Simulation summary

compound & space group & functional & electron density of states mass [m_e] & effective density of conduction states at 300 K [per cm³] & distance to the next conduction band [eV] & hole mass [m_e] & hole density of states mass [m_e] & effective density of valence states at 300 K [per cm³] \\
\hline
B2F4 & P21/c & r2SCAN+rVV10 & 2.3 & 8.9e+19 & 0.84 & 3.7 & 10 & 7.9e+20 \\